Simulation summary

At the DFT-PBEsol level, B2 rhodium aluminide [Pm-3m, No. 221] (at 6 GPa) shows a DOS within ~0.2 eV of E_F of 0.248 states/eV per atom, a ⟨v_F⟩ of 5.935 10⁵ m/s, a Drude plasma energy ħω_p averaged over directions of 4.972 eV and a ρ × λ (directional average) of 16.96 10⁻¹⁶ Ω m².

According to PET-OMAD-S (machine-learned potential), As1 Ca2 I1 [R-3m, No. 166] has a θ_D^el of 236.8 K.

According to DFT-r2SCAN, Al1 Ga2 N4 Sc1 [P-4m2, No. 115] has a calculated energy gap of 2.82 eV.

At the DFT-PBEsol level, Mo3 N4 W1 [P2/m, No. 10] (+0.5% uniaxial strain along [010]) shows a volume of 9.9 Å³ per atom.

According to HSE06@PBE, NaZnF3 (sodium zinc fluoride) [Pm-3m, No. 221] has a calculated energy gap of 5.71 eV.

At the DFT-r2SCAN level, VCrH3 [Cmme] shows a maximum on-site magnetic moment of 2.37 Bohr magnetons, a μ_0M_s of 0.00 T and an absolute spin polarisation at the Fermi level of 0.0 %.

According to strained cells' levels (r2SCAN, without spin-orbit coupling), Ag1 Cd2 Lu1 Te4 [I-42m, No. 121] (temperature: 300, bands: hse06, carriers: electrons, doping: 19) has a deformation potential constant E_1 for electrons of 3.8 eV.

At the r2SCAN+rVV10 level, SrNi3O6 [R3] shows a heat of formation of -1.44 eV/atom.

Experimentally, unstrained SiC (3C (β), F-43m) has a Poisson's ratio of 0.14. Experimentally, unstrained SiC (3C, F-43m) has a Debye temperature of 1200 K (300 K). Experimentally, unstrained SiC (cubic, F-43m) has a longitudinal speed of sound of 11.2 km/s. Experimentally, unstrained SiC (phase not stated) has a transverse speed of sound of 7.6 km/s (macroscopically isotropic). At the DFT-PBEsol level, 3C-SiC [F-43m] (+2% uniaxial strain along [110]) shows a Hill-averaged Poisson ratio of 0.161, a longitudinal acoustic velocity (polycrystalline average) of 11.97 km s⁻¹, a polycrystalline shear wave velocity of 7.611 km s⁻¹ and a θ_D^el of 1139 K.

According to r2SCAN+rVV10, C1 I4 Y3 [P2_1/m, No. 11] has a signed spin polarisation of the current (majority +, minority −) of 0.0 %, an rms Fermi velocity of 3.23 10⁵ m/s, a lowest plasma frequency ω_p along any direction of 0.48 eV, a resistivity–mean free path product of 61.1 10⁻¹⁶ Ω m², a (ρλ)_min (best transport axis) of 22.2 10⁻¹⁶ Ω m² and a highest ρλ among the transport axes of 510.3 10⁻¹⁶ Ω m².

At the DFT-PBE level, Ca1 Co1 Hg1 [Pmc2_1, No. 26] shows a magnetic moment per atom of 0.00 μB per atom.

When unstrained Ta2C (P-3m1) is measured, the resistivity is 49 μΩ cm (293 K). According to DFT-PBEsol, alpha-Ta2C [P-3m1] (-2.4% biaxial strain in the (0001) plane) has an electrical resistivity at 300 K of 13.7 μΩ-cm.

In the lab, unstrained Be2C (Fm-3m) shows a density of 2.4 g/cm³. In the lab, unstrained Be2C (fluorite type, Fm-3m) shows a = 4.342 Å. At the DFT-PBEsol level, antifluorite beryllium carbide (+1.6% uniaxial strain along [111]) shows an a-axis lattice constant of 4.328 angstrom, a volumetric mass density of 2.462 g/cc, a ⟨d_NN⟩ of 1.866 angstrom, a smallest first-neighbour distance of carbon of 1.866 angstrom, a longest center-to-vertex distance in the C coordination polyhedron of 1.899 angstrom and an average lateral strain of -0.187 %.

In the lab, MnO (Fm-3m) shows an ordered moment of 4.58 μB (for Mn). At the r2SCAN+U level, B2 manganese monoxide shows a maximum on-site magnetic moment of 4.30 Bohr magnetons, a μ_0M_s of 0.00 T and a ferromagnetic stabilization energy relative to the lowest competing magnetic order of -218 meV per magnetic atom.

According to r2SCAN+U, F5 K2 Ni1 [Immm, No. 71] has a maximum on-site magnetic moment of 0.90 Bohr magnetons, a μ_0M_s of 0.00 T and a ferromagnetic stabilization energy relative to the lowest competing magnetic order of -69 meV per magnetic atom.

At the PET-OMat-S (machine-learned potential) level, Al1 In1 N2 [R3m, No. 160] shows a heat of formation of -0.59 eV/atom.

According to DFT-r2SCAN, HfNbC [R3m] has a volume of 15.2 Å³ per atom.

At the r2SCAN+U level, Be1 Mn2 O4 [Pnma, No. 62] shows a volumetric mass density of 4.33 g/cc and a ΔE vs. competing phases of 72 meV/atom.

According to PBEsol+DMFT at 600 K, paramagnetic, K3 Ni1 O3 [C2/m, No. 12] (double counting: following, kelvin: 600) has a DMFT band gap in the paramagnetic phase of 2.6 eV, a largest long-lived local moment along one axis in paramagnetic DMFT of 2.6 Bohr magnetons and a max. local √⟨m_z²⟩ (DMFT) of 2.65 Bohr magnetons.

At the DFT-r2SCAN level, Sb4 Ta5 [I4/m, No. 87] shows a volumetric mass density of 12.19 g/cc, a ΔE vs. competing phases of -36 meV/atom, a cohesive energy of the solid of 5.76 eV/atom and a density of states at the Fermi level of 0.39 per eV per atom.

At the DFT-r2SCAN level, La8 Pt1 [Fm-3m, No. 225] shows a volume of 37.7 Å³ per atom.

According to DFT-r2SCAN, Ac4N2S3 [C2/m] has a volume of 28.2 Å³ per atom.

Experimentally, Cs1 Cu2 I3 (Cmcm) has a density of 5.01 g/cm³ (single crystal). At the DFT-PBE level, Cs1 Cu2 I3 [Cmcm, No. 63] shows a volumetric mass density of 4.74 g/cc, a ΔE vs. competing phases of 5 meV/atom and a cohesive energy of the solid of 2.58 eV/atom.

At the DFT (LDA) level, Pb2 Se2 Sn1 Te1 [I4/mmm, No. 139] shows a volume of 28.2 Å³ per atom.

According to r2SCAN+rVV10, Sb1 Te1 Y1 [P4/nmm, No. 129] has a heat of formation of -1.32 eV/atom.

At the DFT-PBEsol level, A15 Ta3Sb shows a minimum optical phonon frequency ω_min at the Γ point (imaginary modes negative) of 89.27 cm^-1, a dimensionless electron–phonon coupling λ_el-ph of 0.326 and a 300 K electron mean free path of 6.354 nm.

According to DFT-r2SCAN, N2 Pa1 [P2_1/c, No. 14] has a magnetic moment per atom of 0.00 μB per atom.

According to optB86b-vdW, SbSBr (antimony sulfobromide) [Pnma, No. 62] has a magnetic moment per atom of 0.00 μB per atom.

According to the Bethe-Salpeter equation (on r2SCAN's bands), Mg2 O6 Sc1 Ta1 [R3, No. 146] (gap: HSE06) has a BSE binding energy of the lowest singlet exciton of 1.228 eV, a splitting between the lowest singlet and the lowest bright exciton of 0.000 meV, a total oscillator strength f_tot of the first bright exciton of 0.36 per nm³, a lowest bright exciton oscillator strength for optimally polarised light of 1.1 per nm³ and a ΔE_ST of 223.5 meV.

According to r2SCAN+rVV10, Bi1 La2 [I4/mmm, No. 139] has a DOS within ~0.4 eV of E_F of 1.115 states/eV per atom.

According to PET-OMAD-S (machine-learned potential), NbAs2 (niobium diarsenide) [C2/m, No. 12] has a heat of formation of -0.58 eV/atom.

According to r2SCAN, CdTe, doped with 10^16.65 cm⁻³ P, grown at 800 °C with anion share 0.2 and 10^0 bar of hydrogen has a log10 p (cm^-3) of 17.00, an acceptor level E_A of 0.0498 eV, a log₁₀(compensating charge density/cm⁻³) of 14.48 and a chemical potential excess over saturation of -1.05 eV.